DFT results

crystal & space group & theory & density of states at the Fermi level [per eV per atom] \\
\hline
tetragonal AlGa$_{2}$Ni$_{5}$ & I4/mmm, tetragonal & DFT (r2SCAN) & 0.50 \\
orthorhombic Co$_{3}$Ir$_{5}$ & Cmmm, orthorhombic & DFT (r2SCAN) & 0.89 \\
orthorhombic Nb$_{14}$PtTa & Cmmm, orthorhombic & DFT (r2SCAN) & 1.04 \\
monoclinic Al$_{3}$GaRh$_{2}$Sc$_{2}$ & Cm, monoclinic & DFT (r2SCAN) & 0.58 \\
orthorhombic CGeTi$_{3}$ & Pnma, orthorhombic & DFT (r2SCAN) & 0.55 \\
hexagonal Hf$_{2}$Mn$_{3}$Ta & P6$_{3}$/mmc, hexagonal & DFT (r2SCAN) & 0.75 \\
orthorhombic Ag$_{6}$CaPd$_{6}$ & Immm, orthorhombic & DFT (r2SCAN) & 0.35 \\
orthorhombic AlGe$_{3}$La$_{2}$ & Imm2, orthorhombic & DFT (r2SCAN) & 0.40 \\
Fe7Al3H2 & Cmmm & DFT (r2SCAN) & 0.46 \\
LaRh5P2 & Immm & DFT (r2SCAN) & 0.56 \\
LaNi2Ga2 & I4/mmm & DFT (r2SCAN) & 0.77 \\
La3Mg7Ir4 & C2/m & DFT (r2SCAN) & 0.39 \\
hexagonal Ga$_{3}$Ge$_{2}$La$_{3}$Ru & P$\bar{6}$2m, hexagonal & DFT (r2SCAN) & 0.43 \\
Ru2Zn6Ga & C2/m & DFT (r2SCAN) & 0.29 \\
SrPtSi2 & Cmcm & DFT (r2SCAN) & 0.40 \\
tetragonal AuCu$_{2}$GaSe$_{4}$ & I$\bar{4}$2m, tetragonal & DFT (r2SCAN) & 0.71 \\
rhombohedral Fe$_{3}$Sb$_{2}$Ti$_{2}$ & R3m, rhombohedral & DFT (r2SCAN) & 0.20 \\
trigonal EuO$_{6}$PdTe & P312, trigonal & DFT (r2SCAN) & 0.44 \\
monoclinic S$_{2}$Ti$_{5}$ & C2/c, monoclinic & DFT (r2SCAN) & 0.78 \\
rhombohedral Au$_{2}$BiTe & R$\bar{3}$m, rhombohedral & r2SCAN+rVV10 & 0.49 \\
CuRhIrS4 & Imma & DFT (r2SCAN) & 0.57 \\
tetragonal Ag$_{14}$BiIn & P4/mmm, tetragonal & DFT (r2SCAN) & 0.30 \\
Pd7Zn & I4/mmm & DFT (r2SCAN) & 1.25 \\
cubic GaNb$_{6}$V & Pm$\bar{3}$, cubic & DFT (r2SCAN) & 0.83 \\
tetragonal AgTc$_{2}$Ti$_{3}$ & P4/mmm, tetragonal & DFT (r2SCAN) & 0.71 \\
Ca2Rh3 & Cmce & DFT (r2SCAN) & 0.60 \\
tetragonal Co$_{2}$InTa$_{2}$ & P4/mbm, tetragonal & DFT (r2SCAN) & 0.28 \\
monoclinic La$_{5}$O$_{12}$Sn$_{2}$ & C2/m, monoclinic & DFT (r2SCAN) & 0.52 \\
monoclinic C$_{3}$Co$_{3}$Ta$_{2}$V$_{4}$ & C2/c, monoclinic & DFT (r2SCAN) & 0.53 \\
rhombohedral Co$_{8}$MgZr$_{3}$ & R3m, rhombohedral & DFT (r2SCAN) & 1.00 \\
rhombohedral Mg$_{4}$Ni$_{3}$Pd & R$\bar{3}$m, rhombohedral & DFT (r2SCAN) & 0.31 \\
orthorhombic Co$_{2}$La$_{5}$Mg & Immm, orthorhombic & DFT (r2SCAN) & 0.90 \\